{"formula": "cubic CuBr (110) deposited on orthorhombic ScAlO₃ (100)", "xc": "r²SCAN+rVV10", "W_sep [J/m²]": 0.751, "minimum interfacial distance [Å]": 1.87, "interfacial dipole [eV]": 1.23}
{"formula": "Al₃Rh₂CoZr₂Hf", "sg": "Amm2, #38", "xc": "r²SCAN", "average Bader volume of Hf [Å³]": 13.9, "average Bader volume of Zr [Å³]": 13.9, "average Bader volume of Co [Å³]": 25.1, "average Bader volume of Rh [Å³]": 25.8, "average Bader volume of Al [Å³]": 10.0}
{"formula": "ZnK₂Rb₂P₂", "sg": "R3̄m, #166", "xc": "r²SCAN+rVV10", "electron density-of-states effective mass [m_e]": 0.30, "effective density of states in the conduction band at 300 K [cm^-3]": 4e+18, "ΔE to next CB [eV]": 1.72, "effective mass of a hole (m*h) [m_e]": 2.6, "hole DOS mass mdh [m_e]": 5.6, "NV (300 K) [cm^-3]": 3.3e+20}
{"formula": "InMnBa₂Te₅", "sg": "Cmc2₁, #36", "xc": "HSE", "computed spin-resolved band gap (one channel) [eV]": 1.72}
{"formula": "Hf₂CN₄", "sg": "P3̄m1, #164", "xc": "HSE", "computed minimum direct energy gap [eV]": 3.860}
{"formula": "TiV2Mo2", "sg": "Cmcm", "xc": "r²SCAN", "mean Bader charge on titanium atoms [e]": 1.06, "mean Bader charge on vanadium atoms [e]": 0.41, "mean Bader charge on molybdenum atoms [e]": -0.94}
{"formula": "Sr2Pt4Sb3As", "sg": "P-4m2", "case": "121Sb Mössbauer spectrum", "xc": "r²SCAN", "average Mössbauer isomer shift (IS) referenced to InSb [mm/s]": 1.16}
{"formula": "Ti6Cd2Cu", "sg": "Fmmm", "case": "+2.25% uniaxial strain along [010], other dimensions held", "xc": "r²SCAN", "lowest ω_opt(Γ) (< 0 if imaginary) [cm⁻¹]": 79.32}
{"formula": "Sr₆CaSnB₆O₁₈", "sg": "R3̄, #148", "xc": "r²SCAN", "electric field gradient (EFG) Vzz at strontium nuclei [×10²¹ V/m²]": 6.69, "Sr-site field-gradient asymmetry parameter": 0.73, "Sr NQCC (absolute value) [MHz]": 49.4, "highest pure quadrupole resonance frequency of strontium [MHz]": 7.86, "electric field gradient (EFG) Vzz at calcium nuclei [×10²¹ V/m²]": -1.68, "Ca-site field-gradient asymmetry parameter": 0.00}
{"formula": "Ga₂In₆PtO₈", "sg": "Fm3̄m, #225", "case": "temperature: 600 K", "xc": "r²SCAN", "phonon frequency below which 50% of the heat is carried [cm⁻¹]": 52, "phonon frequency below which 90% of the heat is carried [cm⁻¹]": 101}
{"formula": "NaGdMgWO6", "sg": "P21", "xc": "r²SCAN and HSE06", "highest thickness-shear piezoelectric coupling K² [%]": 2.7, "highest transverse thin-film piezoelectric coefficient e31,f [C/m²]": 0.42, "maximum harvesting FOM (e31,f)²/(ε_0ε_r) [GPa]": 1.1}
{"formula": "FeTa₄C₂", "sg": "Cmcm, #63", "xc": "r²SCAN", "mean Bader charge on tantalum atoms [e]": 1.34, "mean Bader charge on iron atoms [e]": -1.27, "mean Bader charge on carbon atoms [e]": -2.04}